First-principles data

Cs5PtBi2 in R-3m by r2SCAN+rVV10 -> resistivity × MFP, worst axis 508 ×10⁻¹⁶ Ω m²
NbAu8Al2 in C2/m by DFT-r2SCAN -> resistivity × MFP, worst axis 21.7 ×10⁻¹⁶ Ω m²
La3RhGa3 in C2/m by DFT-r2SCAN -> resistivity × MFP, worst axis 33.4 ×10⁻¹⁶ Ω m²
CaNi4Ga in Cmmm by DFT-r2SCAN -> resistivity × MFP, worst axis 15.0 ×10⁻¹⁶ Ω m²
Sc5Ni4Pt in P4/mmm by DFT-r2SCAN -> resistivity × MFP, worst axis 9.17 ×10⁻¹⁶ Ω m²
Sc3MgZr2 in P4/mmm by DFT-r2SCAN -> resistivity × MFP, worst axis 31.9 ×10⁻¹⁶ Ω m²
Y2Pt4Ge3Si in P-4m2 by DFT-r2SCAN -> resistivity × MFP, worst axis 21.6 ×10⁻¹⁶ Ω m²
Sc4Mg5Ni2 in P2/m by DFT-r2SCAN -> resistivity × MFP, worst axis 21.4 ×10⁻¹⁶ Ω m²
Sc4GeTe2Se in P2/m by DFT-r2SCAN -> resistivity × MFP, worst axis 37.0 ×10⁻¹⁶ Ω m²
Hf2In in P63/mmc by DFT-r2SCAN -> resistivity × MFP, worst axis 18.6 ×10⁻¹⁶ Ω m²
CoPdAs in P4/nmm by DFT-r2SCAN -> resistivity × MFP, worst axis 43.9 ×10⁻¹⁶ Ω m²
La8MgZn2 in C2/m by DFT-r2SCAN -> resistivity × MFP, worst axis 32.9 ×10⁻¹⁶ Ω m²
Ta2NiS4 in P-3m1 by r2SCAN+rVV10 -> resistivity × MFP, worst axis 561 ×10⁻¹⁶ Ω m²
La3SbS2 in Immm by r2SCAN+rVV10 -> resistivity × MFP, worst axis 20.0 ×10⁻¹⁶ Ω m²
Fe7Ge4 in Cmcm by DFT-r2SCAN -> resistivity × MFP, worst axis 42.1 ×10⁻¹⁶ Ω m², degree of transport spin polarisation 20 %
YPdZn in Cmcm by DFT-r2SCAN -> resistivity × MFP, worst axis 17.3 ×10⁻¹⁶ Ω m²
Zr2NiAl in P21/m by DFT-r2SCAN -> resistivity × MFP, worst axis 29.9 ×10⁻¹⁶ Ω m²
Ca5Ag2Sn5 in C2/m by DFT-r2SCAN -> resistivity × MFP, worst axis 26.7 ×10⁻¹⁶ Ω m²
D022 HfAl3 in I4/mmm by DFT-r2SCAN -> resistivity × MFP, worst axis 16.0 ×10⁻¹⁶ Ω m²
SrPtAuBi2 in P21/m by r2SCAN+rVV10 -> resistivity × MFP, worst axis 49.8 ×10⁻¹⁶ Ω m²
Zr4AlPN2 in P-6m2 by DFT-r2SCAN -> resistivity × MFP, worst axis 29.5 ×10⁻¹⁶ Ω m²
Np3ZrP4 in Cmmm by DFT-r2SCAN -> resistivity × MFP, worst axis 26.9 ×10⁻¹⁶ Ω m², degree of transport spin polarisation -44 %
MoNi14Rh in Amm2 by DFT-r2SCAN -> resistivity × MFP, worst axis 18.4 ×10⁻¹⁶ Ω m², degree of transport spin polarisation 9 %
Zr5GaSb2 in I4/mcm by DFT-r2SCAN -> resistivity × MFP, worst axis 40.0 ×10⁻¹⁶ Ω m²